[DFT-r2SCAN] V3AsN [Cmcm], (110) surface, 8.8 Å film: work function = 3.93 eV
[DFT-HSE06] Sc4FeBi [C2/c], (001) slab, 7.7 Å slab: work function = 3.34 eV
[DFT-r2SCAN] SmPtGe [Pnma], (100) slab: work function = 2.40 eV
[DFT-r2SCAN] Ru4Ir5 [I4/mmm], (301) slab: work function = 5.28 eV
[DFT-r2SCAN] NbPtGe [Pnma], (210) slab: work function = 4.68 eV
[DFT-r2SCAN] Fe3S [I-4], (110) slab, terminated by 2 Fe over S: work function = 4.61 eV
[r2SCAN+SOC] Ti3WRu2 [P4/mmm], (110) slab, 4.3 Å slab: work function = 4.14 eV
[DFT-r2SCAN] CaNiIn5 [P4/mmm], (112) surface, ending in 2 In over CaNiIn: work function = 3.85 eV
[DFT-r2SCAN] Pt4CuB2 [P-3m1], (01-11) surface: work function = 5.25 eV
[DFT (LDA)] Sc6NiZn5 [Cmmm], (010) surface, 20.8 Å film: work function = 3.35 eV
[DFT-r2SCAN] Ta4AlC3 MAX phase, (10-11) slab, terminated by Ta (out of Ta2C) over Ta, C (out of TaAlC) and C: work function = 3.95 eV
[DFT-PBEsol] IrBiSb [P21/c], (100) surface, 6.1 Å film: work function = 4.19 eV